According to r²SCAN+rVV10, ordered K$_{0.4}$Li$_{0.6}$I (C2/m, #12) has a hole effective mass m$_{h}$* at 11° from the (001) normal of 0.70 m_e, a b-axis hole effective mass of 3.0 m_e and a m$_{h}$ at 11° to [100] of 3.9 m_e.

According to r2SCAN meta-GGA, Bi$_{4}$V$_{2}$O$_{11}$ (P2$_{1}$/c, #14) has a m$_{h}$ at 20° to [100] of 3.9 m_e, a hole effective mass m$_{h}$* at 20° from the (001) normal of 7.1 m_e and a b-axis hole effective mass of 23 m_e.

At the r²SCAN+rVV10 level, BaSr2CaSe4 (P2/m) shows a hole effective mass along a direction 2° from [10$\bar{1}$] of 0.92 m_e and a hole effective mass perpendicular to that direction of 0.79 m_e.

At the r2SCAN meta-GGA level, 19H-SiC (P3m1) shows an effective hole mass parallel to the ab plane of 1.2 m_e and a m$_{h}$* (∥ c) of 3.4 m_e. In experiments on SiC (4H, P63mc), the hole mass is 1.75 m_e (along c). In experiments on SiC (6H, P63mc), the hole mass is 0.66 m_e (in the basal plane).

At the r2SCAN meta-GGA level, Cs$_{2}$ZnH$_{4}$ (Pnma, #62) shows an a-axis hole effective mass of 2.2 m_e, a m$_{h}$* (∥ c) of 3.4 m_e and a b-axis hole effective mass of 7.2 m_e.

At the r²SCAN+rVV10 level, SrGeI$_{4}$ (C2/m, #12) shows a b-axis hole effective mass of 0.68 m_e, a m$_{h}$ at 11° to [100] of 1.2 m_e and a hole effective mass m$_{h}$* at 11° from the (001) normal of 5.5 m_e.

At the r²SCAN+rVV10 level, C$_{6}$H$_{13}$NO$_{4}$ (P2/c, #13) shows a m$_{h}$* (∥ c) of 0.73 m_e and a b-axis hole effective mass of 31 m_e.

At the r2SCAN meta-GGA level, In2CrTeO8 (Cmmm) shows an a-axis hole effective mass of 4.7 m_e, a b-axis hole effective mass of 7.6 m_e and a m$_{h}$* (∥ c) of 10 m_e.

According to r²SCAN+rVV10, CuTeSeCl (P2$_{1}$/c, #14) has a m$_{h}$ at 4° to [100] of 1.7 m_e, a b-axis hole effective mass of 1.8 m_e and a hole effective mass m$_{h}$* at 4° from the (001) normal of 5.6 m_e.

At the r²SCAN+U level, K2NiWO2(PO4)2 (P41212) shows an effective hole mass parallel to the ab plane of 21 m_e and a m$_{h}$* (∥ c) of 2.9 m_e.

According to r²SCAN+rVV10, C13H18BrClO3 (P21) has a b-axis hole effective mass of 12 m_e, a hole effective mass along a direction 24° from [101] of 23 m_e and an effective mass of holes in the [10$\bar{1}$] direction of 39 m_e.

According to r2SCAN meta-GGA, ziesite (Cu$_{2}$V$_{2}$O$_{7}$) has a m* of holes at 7° from the normal to (100) of 8.9 m_e, a b-axis hole effective mass of 14 m_e and a m$_{h}$ at 7° to [001] of 15 m_e.

At the r²SCAN+rVV10 level, C$_{8}$H$_{8}$O$_{14}$P$_{2}$Sn$_{4}$ (P2$_{1}$/c, #14) shows a hole effective mass m$_{h}$* at 4° from the (001) normal of 1.2 m_e, a m$_{h}$ at 4° to [100] of 6.6 m_e and a b-axis hole effective mass of 8.5 m_e.

At the r2SCAN meta-GGA level, LiSbTe$_{3}$O$_{12}$ (P2, #3) shows a b-axis hole effective mass of 1.6 m_e, a hole effective mass along a direction 10° from [10$\bar{1}$] of 4.5 m_e and a hole effective mass along a direction 6° from [101] of 15 m_e.

According to r2SCAN meta-GGA, orthorhombic barium tetrafluorostannate (Cmcm, #63) has a m$_{h}$* (∥ c) of 1.5 m_e and an a-axis hole effective mass of 1.9 m_e.

According to r²SCAN+rVV10, C14H19NO4 (P-1) has a m$_{h}$ at 6° to [001] of 5.7 m_e, an effective mass of holes at 25° to the b-axis of 12 m_e and a m* of holes at 23° from the normal to (100) of 42 m_e.